Simulation summary

| Formula | Space group | Theory | Volumetric mass density [g/cm^3] | Decomposition energy (negative if stable) [meV per atom] | Atomization energy per atom [eV per atom] |
|---|---|---|---|---|---|
| Sr2AlUO6 | P21/c | r2SCAN meta-GGA | 6.81 | 10 | 6.39 |
| LiCaSb | Pnma, no. 62 | DFT (PBE) | 3.78 | -110 | 3.02 |